First-principles data

C$_{6}$HfSi$_{4}$Zr in Cm; HSE; unit cell volume: 288.0 Å³; number of formula units Z: 2; volume per atom: 12.00 Å³
chalcopyrite zinc tin arsenide; r²SCAN; unit cell volume: 404.7 Å³; number of atoms in the cell: 16